r²SCAN+rVV10 predicts that a R-3m GeSb2Te4 (0001)/R-3m Bi2Te2S (0001) junction has a work per unit area to separate the interface into two free surfaces of 0.32 J m⁻² and a d_min (film–substrate) of 3.91 Å.

r²SCAN+rVV10 gives the W (110)–BaWO4 (001) interface (remark: this method failed a lab check: a work of adhesion's change between two substrates) a reversible work per unit area to separate the interface into two free surfaces of 1.34 J m⁻², a min(W_sep, 2γ_metal) of 1.34 J m⁻² and a wetting angle θ of 131 deg.

r²SCAN+rVV10 predicts that a P63/mmc C (0001)/R-3 MgPdF6 (0001) junction (remark: this method failed a lab check: work of separation) has a work per unit area to separate the interface into two free surfaces of 0.645 J m⁻².

r²SCAN+rVV10 predicts that a Pm-3m ThRh3 (110)/P63/mmc Ru (0001) junction, fit 2 has a work per unit area to separate the interface into two free surfaces of 4.51 J m⁻², a d_min (film–substrate) of 2.48 Å and a contact potential difference of -0.889 eV.

r²SCAN+rVV10 gives a Fm-3m LiF (100)/R-3m NaScO2 (10-14) junction a work per unit area to separate the interface into two free surfaces of 0.439 J m⁻², a d_min (film–substrate) of 2.03 Å and an interfacial dipole energy of -0.232 eV.

r²SCAN+rVV10 predicts that Fm-3m ScB12(110) on R-3 BiI3(01-12) (remark: this method failed a lab check: work of separation) has a work per unit area to separate the interface into two free surfaces of 1.09 J m⁻².

r²SCAN+rVV10 predicts that a Pn-3m Cu2O (111)/P63/m Ba4Ta2O9 (0001) junction has a work per unit area to separate the interface into two free surfaces of 1.50 J m⁻², a d_min (film–substrate) of 1.88 Å and an interfacial dipole energy of 3.16 eV.

r²SCAN+rVV10 predicts that Fm-3m NbC(100) on Cmc21 WP2(010) has a work per unit area to separate the interface into two free surfaces of 1.50 J m⁻², a d_min (film–substrate) of 1.76 Å and a contact potential difference of -1.24 eV.

r²SCAN+rVV10 gives a P63/mmc Ti3Al (20-21)/Pnnm RuAs2 (010) junction (remark: this method failed a lab check: work of separation) a work per unit area to separate the interface into two free surfaces of 3.44 J m⁻².

r²SCAN+rVV10 predicts that a Pnma HfSi (210)/Pca21 ZrO2 (100) junction (remark: this method failed a lab check: work of separation) has a work per unit area to separate the interface into two free surfaces of 1.87 J m⁻².

r²SCAN+rVV10 predicts that I4/m Ti5Te4(100) on Pbcn MgTe2O5(001) (remark: this method failed a lab check: work of separation) has a work per unit area to separate the interface into two free surfaces of 0.37 J m⁻².

r²SCAN+rVV10 predicts that an I-42d CaGeN2 (110)/P41212 TeO2 (110) junction has a work per unit area to separate the interface into two free surfaces of 2.02 J m⁻², a d_min (film–substrate) of 1.91 Å and an interfacial dipole energy of 0.13 eV.

r²SCAN+rVV10 gives Imm2 Cu2SnTe3(101) on R3m Sb2TeSe2(0001) (remark: this method failed a lab check: work of separation) a work per unit area to separate the interface into two free surfaces of 0.38 J m⁻².

r²SCAN+rVV10 gives a P4/mmm MnAl (201)/I4/m Ti5Te4 (110) junction a work per unit area to separate the interface into two free surfaces of 1.15 J m⁻², a d_min (film–substrate) of 2.38 Å and a contact potential difference of 0.44 eV.

r²SCAN+rVV10 predicts that a R3m BaTiO3 (11-20)/R-3m Cs2O (0001) junction has a work per unit area to separate the interface into two free surfaces of 0.33 J m⁻², a d_min (film–substrate) of 2.98 Å and an interfacial dipole energy of 1.63 eV.

r²SCAN+rVV10 gives an I4/mmm TiAl3 (101)/F-43m ZnTe (110) junction, fit 2 (remark: this method failed a lab check: work of separation) a work per unit area to separate the interface into two free surfaces of 1.52 J m⁻².

r²SCAN+rVV10 gives Fm-3m NaBr(110) on Immm RbO(001) a work per unit area to separate the interface into two free surfaces of 0.206 J m⁻², a d_min (film–substrate) of 3.66 Å and an interfacial dipole energy of 0.702 eV.

r²SCAN+rVV10 gives Fm-3m InTe(110) on F-43m DyNiSb(110) (remark: this method failed a lab check: work of separation) a work per unit area to separate the interface into two free surfaces of 1.81 J m⁻².

r²SCAN+rVV10 gives a P6/mmm LaZn5 (0001)/P-62m Pd2Si (11-21) junction a work per unit area to separate the interface into two free surfaces of 2.87 J m⁻², a d_min (film–substrate) of 2.39 Å and a contact potential difference of -0.61 eV.

r²SCAN+rVV10 predicts that a C2/m TaAs2 (20-1)/I4/mmm CaO2 (001) junction (remark: this method failed a lab check: work of separation) has a work per unit area to separate the interface into two free surfaces of 1.20 J m⁻².

r²SCAN+rVV10 gives R-3m MgAl2Se4(0001) on F-43m GaAs(111)A, fit 2 a work per unit area to separate the interface into two free surfaces of 0.341 J m⁻², a d_min (film–substrate) of 3.10 Å and an interfacial dipole energy of -0.580 eV.

r²SCAN+rVV10 predicts that a P4/mmm NbIr (110)/R-3m CaGa2As2 (10-14) junction (remark: this method failed a lab check: work of separation) has a work per unit area to separate the interface into two free surfaces of 2.45 J m⁻².

r²SCAN+rVV10 predicts that a P21/c XeF4 (10-2)/P21/c La2Si2O7 (011) junction has a work per unit area to separate the interface into two free surfaces of 0.86 J m⁻², a d_min (film–substrate) of 2.23 Å and an interfacial dipole energy of 3.03 eV.

r²SCAN+rVV10 gives a Fm-3m LuS (100)/R-3m NaErS2 (10-14) junction (remark: this method failed a lab check: work of separation) a work per unit area to separate the interface into two free surfaces of 0.511 J m⁻².